Computed values

[r2SCAN+rVV10] NaMgAs (No. 129): volume of the conventional unit cell = 135.8 Å³, number of atoms in the cell = 6
[DFT (PBE)] Ga₄As₃P (No. 215): unit cell volume (8 atoms) = 183.7 Å³, volume per atom = 22.96 Å³
[DFT (PBEsol)] Pt₂Zn₄GaSi (No. 174): cell volume V (Z = 3) = 363.2 Å³
[r2SCAN+rVV10] Ag₂AuBr₆ (No. 14): unit cell volume = 503.1 Å³, number of atoms in the cell = 18
[r2SCAN+rVV10] CuMg₂AlSe₄ (No. 82): cell volume (Z = 2) = 377.1 Å³
[r2SCAN meta-GGA] Pd₅Sb (No. 12): unit cell volume (Z = 4) = 381.6 Å³
[r2SCAN meta-GGA] Ga₂Sn (No. 139): unit cell volume = 127.0 Å³, number of formula units Z = 2
[r2SCAN meta-GGA] MnTaMoIr (No. 129) (remark: doubtful): cell volume V = 122.5 Å³, number of formula units Z = 2